DFT (r2SCAN) gives orthorhombic Sn8In3Sr3 (space group Immm) a plasma energy ħω_p of 4.05 eV, a square root of the mean-square Fermi velocity of 6.52 ×10⁵ m/s, a ρλ of 21.7 ×10⁻¹⁶ Ω m², a minimum plasma energy ħω_p of 3.29 eV, a largest principal plasma frequency of 5.15 eV and a resistivity–mean free path product along the best axis of 14.4 ×10⁻¹⁶ Ω m².

DFT (r2SCAN) gives tetragonal Ga4Rh5Ge (space group P4/mmm) a plasma energy ħω_p of 4.44 eV, a square root of the mean-square Fermi velocity of 5.40 ×10⁵ m/s, a ρλ of 14.9 ×10⁻¹⁶ Ω m², a minimum plasma energy ħω_p of 4.24 eV, a largest principal plasma frequency of 4.82 eV and a resistivity–mean free path product along the best axis of 11.6 ×10⁻¹⁶ Ω m².

DFT (r2SCAN) gives hexagonal Nb3NiSe6 (space group P6322) a plasma energy ħω_p of 1.95 eV, a square root of the mean-square Fermi velocity of 2.97 ×10⁵ m/s, a ρλ of 39.1 ×10⁻¹⁶ Ω m², a minimum plasma energy ħω_p of 0.76 eV, a largest principal plasma frequency of 2.32 eV and a resistivity–mean free path product along the best axis of 27.4 ×10⁻¹⁶ Ω m².

DFT (r2SCAN) predicts that rhombohedral Co3Yb (space group R-3m) has a plasma energy ħω_p of 3.07 eV, a square root of the mean-square Fermi velocity of 2.18 ×10⁵ m/s, a ρλ of 18.2 ×10⁻¹⁶ Ω m², a minimum plasma energy ħω_p of 2.69 eV, a largest principal plasma frequency of 3.24 eV and a resistivity–mean free path product along the best axis of 16.5 ×10⁻¹⁶ Ω m².

DFT (r2SCAN) gives hexagonal Ga2CaBaSi2 (space group P63/mmc) a plasma energy ħω_p of 3.59 eV, a square root of the mean-square Fermi velocity of 5.70 ×10⁵ m/s, a ρλ of 22.0 ×10⁻¹⁶ Ω m², a minimum plasma energy ħω_p of 2.97 eV, a largest principal plasma frequency of 3.87 eV and a resistivity–mean free path product along the best axis of 18.8 ×10⁻¹⁶ Ω m².

DFT (r2SCAN) gives monoclinic IrNi2La6 (space group P21/c) a plasma energy ħω_p of 1.85 eV, a square root of the mean-square Fermi velocity of 2.09 ×10⁵ m/s, a ρλ of 32.8 ×10⁻¹⁶ Ω m², a minimum plasma energy ħω_p of 1.68 eV, a largest principal plasma frequency of 2.00 eV and a resistivity–mean free path product along the best axis of 28.2 ×10⁻¹⁶ Ω m².

DFT (r2SCAN) gives monoclinic Au5Ag2Cu2 (space group C2/m) a plasma energy ħω_p of 7.37 eV, a square root of the mean-square Fermi velocity of 11.1 ×10⁵ m/s, a ρλ of 10.5 ×10⁻¹⁶ Ω m², a minimum plasma energy ħω_p of 6.85 eV, a largest principal plasma frequency of 7.71 eV and a resistivity–mean free path product along the best axis of 9.62 ×10⁻¹⁶ Ω m².

DFT (r2SCAN) gives TbPtIn (space group P-62m) a plasma energy ħω_p of 3.77 eV, a square root of the mean-square Fermi velocity of 3.70 ×10⁵ m/s, a ρλ of 15.9 ×10⁻¹⁶ Ω m², a minimum plasma energy ħω_p of 3.16 eV, a largest principal plasma frequency of 4.76 eV and a resistivity–mean free path product along the best axis of 9.61 ×10⁻¹⁶ Ω m².

DFT (r2SCAN) predicts that tetragonal Ga16Pd3Y4 (space group P4/mmm) has a plasma energy ħω_p of 3.64 eV, a square root of the mean-square Fermi velocity of 6.47 ×10⁵ m/s, a ρλ of 25.7 ×10⁻¹⁶ Ω m², a minimum plasma energy ħω_p of 2.40 eV, a largest principal plasma frequency of 4.12 eV and a resistivity–mean free path product along the best axis of 20.6 ×10⁻¹⁶ Ω m².

DFT (r2SCAN) gives monoclinic Zn2Ni4Sr3 (space group C2/m) a plasma energy ħω_p of 3.55 eV, a square root of the mean-square Fermi velocity of 4.48 ×10⁵ m/s, a ρλ of 18.4 ×10⁻¹⁶ Ω m², a minimum plasma energy ħω_p of 2.56 eV, a largest principal plasma frequency of 4.71 eV and a resistivity–mean free path product along the best axis of 11.6 ×10⁻¹⁶ Ω m².

DFT (r2SCAN) predicts that orthorhombic Ga13Ta5 (space group Cmmm) has a plasma energy ħω_p of 3.01 eV, a square root of the mean-square Fermi velocity of 4.60 ×10⁵ m/s, a ρλ of 28.3 ×10⁻¹⁶ Ω m², a minimum plasma energy ħω_p of 2.20 eV, a largest principal plasma frequency of 3.65 eV and a resistivity–mean free path product along the best axis of 21.2 ×10⁻¹⁶ Ω m².

DFT (r2SCAN) predicts that Ba2NiSi3 (space group P-62m) has a plasma energy ħω_p of 2.69 eV, a square root of the mean-square Fermi velocity of 3.96 ×10⁵ m/s, a ρλ of 30.1 ×10⁻¹⁶ Ω m², a minimum plasma energy ħω_p of 1.35 eV, a largest principal plasma frequency of 4.25 eV and a resistivity–mean free path product along the best axis of 13.4 ×10⁻¹⁶ Ω m².

DFT (r2SCAN) predicts that tetragonal Ag7MgSr2 (space group P-4m2) has a plasma energy ħω_p of 5.01 eV, a square root of the mean-square Fermi velocity of 6.96 ×10⁵ m/s, a ρλ of 15.4 ×10⁻¹⁶ Ω m², a minimum plasma energy ħω_p of 4.76 eV, a largest principal plasma frequency of 5.48 eV and a resistivity–mean free path product along the best axis of 13.4 ×10⁻¹⁶ Ω m².

DFT (r2SCAN) gives tetragonal Al2Cu2Ni2TiZr (space group P-4m2) a plasma energy ħω_p of 3.35 eV, a square root of the mean-square Fermi velocity of 3.64 ×10⁵ m/s, a ρλ of 17.0 ×10⁻¹⁶ Ω m², a minimum plasma energy ħω_p of 3.29 eV, a largest principal plasma frequency of 3.39 eV and a resistivity–mean free path product along the best axis of 16.9 ×10⁻¹⁶ Ω m².

DFT (r2SCAN) gives orthorhombic InRh2P (space group Pmmn) a plasma energy ħω_p of 5.18 eV, a square root of the mean-square Fermi velocity of 7.67 ×10⁵ m/s, a ρλ of 14.4 ×10⁻¹⁶ Ω m², a minimum plasma energy ħω_p of 4.14 eV, a largest principal plasma frequency of 6.19 eV and a resistivity–mean free path product along the best axis of 10.4 ×10⁻¹⁶ Ω m².

DFT (r2SCAN) predicts that Pd13In3 (space group Amm2) has a plasma energy ħω_p of 4.35 eV, a square root of the mean-square Fermi velocity of 4.66 ×10⁵ m/s, a ρλ of 13.2 ×10⁻¹⁶ Ω m², a minimum plasma energy ħω_p of 4.19 eV, a largest principal plasma frequency of 4.48 eV and a resistivity–mean free path product along the best axis of 12.6 ×10⁻¹⁶ Ω m².

r²SCAN+rVV10 gives monoclinic RhSr4Br3 (space group P2/c) a plasma energy ħω_p of 0.73 eV, a square root of the mean-square Fermi velocity of 1.97 ×10⁵ m/s, a ρλ of 196 ×10⁻¹⁶ Ω m², a minimum plasma energy ħω_p of 0.55 eV, a largest principal plasma frequency of 0.95 eV and a resistivity–mean free path product along the best axis of 129 ×10⁻¹⁶ Ω m².

DFT (r2SCAN) gives rhombohedral Al3CrTa2 (space group R-3m) a plasma energy ħω_p of 2.56 eV, a square root of the mean-square Fermi velocity of 2.80 ×10⁵ m/s, a ρλ of 22.6 ×10⁻¹⁶ Ω m², a minimum plasma energy ħω_p of 2.40 eV, a largest principal plasma frequency of 2.85 eV and a resistivity–mean free path product along the best axis of 19.7 ×10⁻¹⁶ Ω m².

DFT (r2SCAN) gives monoclinic IrNi6Fe2 (space group C2/m) a plasma energy ħω_p of 4.39 eV, a square root of the mean-square Fermi velocity of 3.27 ×10⁵ m/s, a ρλ of 11.8 ×10⁻¹⁶ Ω m², a minimum plasma energy ħω_p of 3.84 eV, a largest principal plasma frequency of 4.64 eV and a resistivity–mean free path product along the best axis of 9.93 ×10⁻¹⁶ Ω m².

DFT (r2SCAN) predicts that tetragonal BiGaHf4 (space group I422) has a plasma energy ħω_p of 2.96 eV, a square root of the mean-square Fermi velocity of 4.55 ×10⁵ m/s, a ρλ of 27.6 ×10⁻¹⁶ Ω m², a minimum plasma energy ħω_p of 2.57 eV, a largest principal plasma frequency of 3.62 eV and a resistivity–mean free path product along the best axis of 18.6 ×10⁻¹⁶ Ω m².

DFT (r2SCAN) gives monoclinic AgBa8Ge2 (space group C2/m) a plasma energy ħω_p of 1.26 eV, a square root of the mean-square Fermi velocity of 2.40 ×10⁵ m/s, a ρλ of 79.9 ×10⁻¹⁶ Ω m², a minimum plasma energy ħω_p of 1.03 eV, a largest principal plasma frequency of 1.52 eV and a resistivity–mean free path product along the best axis of 60.4 ×10⁻¹⁶ Ω m².

DFT (r2SCAN) predicts that Ca2Rh3 (space group Cmce) has a plasma energy ħω_p of 3.59 eV, a square root of the mean-square Fermi velocity of 4.19 ×10⁵ m/s, a ρλ of 17.6 ×10⁻¹⁶ Ω m², a minimum plasma energy ħω_p of 1.45 eV, a largest principal plasma frequency of 5.15 eV and a resistivity–mean free path product along the best axis of 9.37 ×10⁻¹⁶ Ω m².

DFT (r2SCAN) predicts that hexagonal Zr5Si3Sb (space group P63/mcm) has a plasma energy ħω_p of 2.68 eV, a square root of the mean-square Fermi velocity of 3.93 ×10⁵ m/s, a ρλ of 29.1 ×10⁻¹⁶ Ω m², a minimum plasma energy ħω_p of 2.08 eV, a largest principal plasma frequency of 3.59 eV and a resistivity–mean free path product along the best axis of 17.5 ×10⁻¹⁶ Ω m².

DFT (r2SCAN) gives monoclinic AgPtMg4 (space group C2/m) a plasma energy ħω_p of 6.48 eV, a square root of the mean-square Fermi velocity of 10.1 ×10⁵ m/s, a ρλ of 12.3 ×10⁻¹⁶ Ω m², a minimum plasma energy ħω_p of 5.79 eV, a largest principal plasma frequency of 7.11 eV and a resistivity–mean free path product along the best axis of 10.8 ×10⁻¹⁶ Ω m².